Simulation summary

Q: What does r2SCAN meta-GGA give for MnMo5V6 [Immm, No. 71]?
A: The states at the Fermi level per eV per atom of its element (V 3d) is 0.58, the states at the Fermi level per eV per atom of its element (Mo 4d) is 0.43 and the states at the Fermi level per eV per atom of its element (Mn 3d) is 0.61.

Task: estimate the r2SCAN+rVV10 result for YSbOSe2 [P4/nmm].
Answer: states at the Fermi level per eV per atom of its element (Y 4d) 0.001, states at the Fermi level per eV per atom of its element (Sb 5s) 0.003, states at the Fermi level per eV per atom of its element (Sb 5p) 0.030, states at the Fermi level per eV per atom of its element (O 2p) 0.00 and states at the Fermi level per eV per atom of its element (Se 4p) 0.006

Task: estimate the r2SCAN meta-GGA result for Al2Au4MgY [R-3m, No. 166].
Answer: states at the Fermi level per eV per atom of its element (Y 4d) 0.81, states at the Fermi level per eV per atom of its element (Au 5d) 0.080 and states at the Fermi level per eV per atom of its element (Al 3p) 0.47

Task: estimate the r2SCAN meta-GGA result for La4Pd10In21 [C2/m].
Answer: states at the Fermi level per eV per atom of its element (La 5d) 0.53, states at the Fermi level per eV per atom of its element (La 4f) 0.076, states at the Fermi level per eV per atom of its element (Pd 4d) 0.16, states at the Fermi level per eV per atom of its element (In 5s) 0.052 and states at the Fermi level per eV per atom of its element (In 5p) 0.25

Task: estimate the r2SCAN meta-GGA result for H4Li4Rh [I4/m, No. 87].
Answer: states at the Fermi level per eV per atom of its element (Rh 4d) 0.34 and states at the Fermi level per eV per atom of its element (H 1s) 0.047

Task: estimate the r2SCAN meta-GGA result for Ba4PtSi3 [Pmm2, No. 25].
Answer: states at the Fermi level per eV per atom of its element (Ba 5d) 0.57, states at the Fermi level per eV per atom of its element (Pt 5d) 0.29 and states at the Fermi level per eV per atom of its element (Si 3p) 0.27

Task: estimate the r2SCAN+rVV10 result for AuLa2Sb4 [P-4m2, No. 115].
Answer: states at the Fermi level per eV per atom of its element (La 5d) 0.28, states at the Fermi level per eV per atom of its element (La 4f) 0.10, states at the Fermi level per eV per atom of its element (Au 5d) 0.13, states at the Fermi level per eV per atom of its element (Sb 5s) 0.028 and states at the Fermi level per eV per atom of its element (Sb 5p) 0.46

Q: What does r2SCAN+rVV10 give for PTe3Y4 [Cmmm, No. 65]?
A: The states at the Fermi level per eV per atom of its element (Y 4d) is 0.67, the states at the Fermi level per eV per atom of its element (P 3p) is 0.042, the states at the Fermi level per eV per atom of its element (Te 5s) is 0.004 and the states at the Fermi level per eV per atom of its element (Te 5p) is 0.074.